First-principles data

| Formula | Symmetry | System | Method | Remark | Result |
|---|---|---|---|---|---|
| LaPd₂GeSi | I4mm | on the lattice of LaCu2GeSi | r2SCAN meta-GGA | - | minimum optical phonon frequency ω_min at the Γ point (imaginary modes negative) 108.7 cm^-1 |
| TlNbF₈ | Amm2 | on the lattice of ScNbF8 | GW (G₀W₀@HSE06) | - | calculated electronic band gap 5.4 eV |
| Hf₃C₂As | P6₃/mmc | - | r2SCAN meta-GGA | - | mean Bader effective charge Q_B of Hf 1.93 e; mean Bader effective charge Q_B of C -2.17 e; mean Bader effective charge Q_B of As -1.43 e |
| RbSc₂Cl₇ | Cmmm | +1.5% biaxial strain in the (001) plane | DFT-LDA | - | calculated direct band gap 2.368 eV |
| YAB (YAB) | R32 | at 600 K | r2SCAN meta-GGA | - | third- to second-order force ratio F_3/F_2 in percent at classical thermal displacements 16; percent of heat-carrying phonon scattering due to four-phonon processes 14; tunnelling contribution as a percentage of thermal conductivity 21 |
| ZrSi₂/Si (001) contact, with Se segregated at the interface | - | - | r²SCAN with HSE06 band edges | this method failed its lab check | Schottky barrier Φ_n 0.31 eV; Schottky barrier Φ_p 0.80 eV |
| Sn5C3Ge2 | P3m1 | neutral Sn vacancy (site 1 of 5), 30-atom cell, from the pure elements | MACE-MPA-0 (machine-learned potential) | - | ΔE_f 4.0 eV |
| MoMnIrSi | F4̄3m | - | r2SCAN meta-GGA | - | fractional change in magnetic moment per fractional change in volume 1.75; bulk modulus −V(∂P/∂V) 237 GPa |
| Y₈NiSn₂ | C2/m | - | r2SCAN meta-GGA | - | total magnetic moment per atom 0.0 μB/atom |
| Ba₂SrAs₂ | P3̄m1 | - | r²SCAN+rVV10 | - | electron density-of-states effective mass 0.65 m_0; effective density of states in the conduction band at 300 K 1.3e+19 cm⁻³; splitting between the lowest and second-lowest conduction bands 1.43 eV; valence-band hole effective mass 0.56 m_0; DOS effective mass m*_DOS (holes) 0.91 m_0; VB effective density of states at 300 K 2.2e+19 cm⁻³ |
| AgAlSi₃O₈ | P1̄ | - | r2SCAN meta-GGA | - | Ag root mean square displacement (1D RMSD) at 0 K 0.054 Å; Al root mean square displacement (1D RMSD) at 0 K 0.045 Å; Si root mean square displacement (1D RMSD) at 0 K 0.043 Å; O root mean square displacement (1D RMSD) at 0 K 0.062 Å |
| Ti3NiRh2 | P4/mmm | - | PBEsol+SOC | - | N(E) within ~0.2 eV of E_F 1.299 states/eV per atom |